crystal & symmetry & theory & distance to the next valence band [eV] \\
\hline
cubic Ag$_{4}$(SO$_{4}$)Te & P2$_{1}$3 & r2SCAN & 0.00 \\